Simulation summary

Formula; Theory; Remark; Formation energy [eV/atom]
amorphous Si0.37Al0.29Sr0.27Ti0.07OxNy (N/(N+O) = 0.34); r2SCAN; a learned potential made the glass; -2.452
amorphous Ge21Sb24Se47Si8; r2SCAN+D3; a learned potential made the glass; -0.142